First-principles data

Compound & Space group & Method & Result \\
\hline
TiCoSi & #189 & r2SCAN & field gradient Vzz (Ti) -1.17 ×10²¹ V/m²; field gradient's asymmetry (Ti) 0.07; quadrupole coupling size (Ti) 6.98 MHz; highest NQR line (Ti) 1.49 MHz; field gradient Vzz (Co) 0.16 ×10²¹ V/m²; field gradient's asymmetry (Co) 0.16 \\
Mg4Pd3Zn & P4/mmm & r2SCAN & field gradient Vzz (Zn) 0.41 ×10²¹ V/m²; field gradient's asymmetry (Zn) 0.00; quadrupole coupling size (Zn) 1.20 MHz; highest NQR line (Zn) 0.360 MHz \\
Ta$_4$V$_2$Ge$_3$C$_3$ & #15 & r2SCAN & field gradient Vzz (V) 0.74 ×10²¹ V/m²; field gradient's asymmetry (V) 0.50; quadrupole coupling size (V) 0.933 MHz; highest NQR line (V) 0.195 MHz \\
TaNi2TeSe & Pnma & r²SCAN+rVV10 & field gradient Vzz (Se) 13.2 ×10²¹ V/m²; field gradient's asymmetry (Se) 0.09 \\
EuHf(BO3)2 & R-3 & r2SCAN & field gradient Vzz (O) -5.51 ×10²¹ V/m²; field gradient's asymmetry (O) 0.99; quadrupole coupling size (O) 3.41 MHz; highest NQR line (O) 0.905 MHz \\
La$_3$Ag$_2$Ga$_7$ & #166 & r2SCAN & field gradient Vzz (Ag) -3.31 ×10²¹ V/m²; field gradient's asymmetry (Ag) 0.00 \\
Hf3Co2Zn & P4/mmm & r2SCAN & field gradient Vzz (Co) -0.55 ×10²¹ V/m²; field gradient's asymmetry (Co) 0.00; quadrupole coupling size (Co) 5.55 MHz; highest NQR line (Co) 1.19 MHz; field gradient Vzz (Zn) 0.85 ×10²¹ V/m²; field gradient's asymmetry (Zn) 0.00 \\
Rb$_4$FeTeCl$_{12}$ & #123 & r²SCAN+U+rVV10 & field gradient Vzz (Rb) -1.38 ×10²¹ V/m²; field gradient's asymmetry (Rb) 0.31; quadrupole coupling size (Rb) 4.46 MHz; highest NQR line (Rb) 2.26 MHz; field gradient Vzz (Fe) -0.73 ×10²¹ V/m²; field gradient's asymmetry (Fe) 0.00 \\
BaCrCl$_4$ & #12 & r²SCAN+U+rVV10 & field gradient Vzz (Ba) -2.16 ×10²¹ V/m²; field gradient's asymmetry (Ba) 0.05; quadrupole coupling size (Ba) 12.3 MHz; highest NQR line (Ba) 6.16 MHz; field gradient Vzz (Cr) -0.21 ×10²¹ V/m²; field gradient's asymmetry (Cr) 0.30 \\
Sr$_2$RhTaO$_6$ & #87 & r2SCAN & field gradient Vzz (Sr) -3.74 ×10²¹ V/m²; field gradient's asymmetry (Sr) 0.00; quadrupole coupling size (Sr) 27.6 MHz; highest NQR line (Sr) 4.60 MHz; field gradient Vzz (Rh) 0.74 ×10²¹ V/m²; field gradient's asymmetry (Rh) 0.00 \\
HoCo6Ge6 & P6/mmm & r2SCAN & field gradient Vzz (Co) -1.96 ×10²¹ V/m²; field gradient's asymmetry (Co) 0.29; quadrupole coupling size (Co) 19.9 MHz; highest NQR line (Co) 4.23 MHz \\
Mg$_2$Zn$_3$Al$_2$ & #12 & r2SCAN & field gradient Vzz (Mg) -0.10 ×10²¹ V/m²; field gradient's asymmetry (Mg) 0.88; quadrupole coupling size (Mg) 0.479 MHz; highest NQR line (Mg) 0.129 MHz; field gradient Vzz (Al) -0.44 ×10²¹ V/m²; field gradient's asymmetry (Al) 0.66 \\
Ba6Bi2PSe & P21/c & r²SCAN+rVV10 & field gradient Vzz (Se) -3.43 ×10²¹ V/m²; field gradient's asymmetry (Se) 0.90 \\
CeCsF$_6$K$_2$ & #146 & r²SCAN+U & field gradient Vzz (Cs) 5.75 ×10²¹ V/m²; field gradient's asymmetry (Cs) 0.00; quadrupole coupling size (Cs) 0.477 MHz; highest NQR line (Cs) 0.102 MHz \\
Rb$_2$KPaS$_4$ & #10 & r²SCAN+rVV10 & field gradient Vzz (K) -2.00 ×10²¹ V/m²; field gradient's asymmetry (K) 0.83; quadrupole coupling size (K) 2.91 MHz; highest NQR line (K) 1.61 MHz; field gradient Vzz (Pa) 30.5 ×10²¹ V/m²; field gradient's asymmetry (Pa) 0.89 \\
CoNi$_2$ & #71 & r2SCAN & field gradient Vzz (Co) -2.72 ×10²¹ V/m²; field gradient's asymmetry (Co) 0.14; quadrupole coupling size (Co) 27.6 MHz; highest NQR line (Co) 5.90 MHz; field gradient Vzz (Ni) 0.17 ×10²¹ V/m²; field gradient's asymmetry (Ni) 0.26 \\